Simulation summary

AsIrNiO6 (#163) | r²SCAN+U | degree of spin polarisation at the Fermi energy 100 %